Calculated properties

Task: estimate the r2SCAN result for W2Ni5Pt5 (C2/m).
Answer: reflectance at 450 nm 66 %, reflectance at 550 nm 67 %, reflectance at 633 nm 65 % and reflectance at 650 nm 65 %

Task: estimate the r2SCAN+rVV10 result for K2VSeS2 (P-1).
Answer: energy above hull (E_hull) 5 meV atom⁻¹, cohesive energy of the solid 3.94 eV/atom and density 2.70 g/cc

Task: estimate the HSE06 result for a random alloy of As0.2Sb1.8Te3 (R-3m).
Answer: energy of the lowest conduction band near the k-point (0.13, 0.13, 0) above the valence-band top 0.62 eV, energy of the lowest conduction band near the k-point (0, 0.13, 1.23) above the valence-band top 0.63 eV, energy of the lowest conduction band near the k-point (0.07, 0.07, 0) above the valence-band top 0.65 eV, energy gap to the conduction band edge at the zone-boundary point k = (0.5, 0, 0.5) 0.67 eV and energy of the lowest conduction band near the k-point (0.23, 0, 0.8) above the valence-band top 0.79 eV

Q: What does r2SCAN + SOC give for Hf3ZrS8 (R-3m) (remark: The undoped crystal's own electrons and holes change the coefficient by 10 μV/K or more up to 10¹⁸ per cm³ at 900 K, and the second set's often at heavier doping and lower temperature too. Those values hang on the gap, and on giving electrons and holes the same relaxation time. r2SCAN usually makes a gap too narrow. HSE06 gives these bands a gap of 1.69 eV)?
A: The undoped electrical conductivity over relaxation time at 600 K is 0.00013 ×10¹⁸ per Ω m s and the undoped electrical conductivity over relaxation time at 900 K is 0.011 ×10¹⁸ per Ω m s.

Q: What does r2SCAN give for VTcN4H4 (Pmma, no. 51)?
A: The formation energy per atom is -0.50 eV/atom.

Q: What does r2SCAN shifted to the HSE06 gap give for Bi2O2(SeO4) (Ccce)?
A: The RI at 589 nm (along a) is 2.29, the real part of the refractive index for E ∥ b at 589 nm is 2.25 and the refractive index n in the crystallographic c direction at λ = 589 nm is 2.29.

Task: estimate the r2SCAN result for CeIn5(BO3)6 (P-3, no. 147).
Answer: bulk elastic modulus 165 GPa

Task: estimate the r2SCAN + SOC result for C7H4BrN (P21/c).
Answer: energy separation of the spin-split valence bands 0.00 meV, k-linear spin-splitting coefficient of the valence band 0.00 eV Å, CB spin splitting 0.00 meV and linear spin-splitting coefficient of the conduction band 0.00 eV Å

Task: estimate the HSE06 + SOC result for the Al0.6875In0.3125N/Ga0.75Al0.25N heterojunction, coherently strained to (0001)-oriented GaN.
Answer: conduction band lineup (Ga0.75Al0.25N measured from Al0.6875In0.3125N) 0.496 eV, calculated bandgap of Al0.6875In0.3125N 2.908 eV and calculated bandgap of Ga0.75Al0.25N 3.683 eV

Task: estimate the r2SCAN+rVV10 result for 119Sn Mössbauer spectroscopy of lanthanum gold tin telluride LaAuSnTe3 (Cmcm, no. 63).
Answer: isomer shift (IS) at the Sn site relative to CaSnO3 or SnO2 3.69 mm/s, nuclear quadrupole splitting of Sn -0.40 mm/s, EFG tensor eigenvalue V_zz for Sn 4.43 ×10²¹ V/m² and EFG asymmetry (Sn) 0.76

Q: What does r2SCAN give for CdZn3S4 (I-42m) (temperature: 300)?
A: The κ_ph ∥ c (300 K, BTE, r2SCAN) is 13.25 W m-1 K-1 and the r2SCAN isotope effect P = (κ_pure − κ_nat)/κ_nat on the lattice thermal conductivity at 300 K is 5.1 %.

Q: What does r2SCAN+rVV10 with HSE06 band edges give for AlInAs2(100) (P-4m2) [zincblende (110)] grown on lanthanum oxyselenide (01-11) (P-3m1)?
A: The valence band lineup (AlInAs2 measured from La2O2Se) is 1.62 eV and the conduction band lineup (AlInAs2 measured from La2O2Se) is -0.25 eV.